DFT results

Q: What does PET-OMat-S (machine-learned potential) give for tetragonal In2GaPSb2 (space group P-4m2, #115)?
A: The bulk modulus is 45 GPa.

Q: What does r2SCAN meta-GGA give for Ag4Au3 (space group Immm)?
A: The bulk modulus is 124 GPa.

Task: estimate the r2SCAN+rVV10 result for monoclinic Ba2Cu2ZrSe5 (space group C2/m, #12).
Answer: bulk modulus 54 GPa

Q: What does r2SCAN meta-GGA give for tetragonal TiMn2C (space group I4/mmm, #139)?
A: The bulk modulus is 127 GPa.